First-principles data

When the 121Sb Mössbauer parameters of barium strontium aluminum antimonide (Ba2SrAl2Sb4) [C2/m] is calculated with r2SCAN+rVV10, the mean isomer shift against InSb is 0.81 mm/s.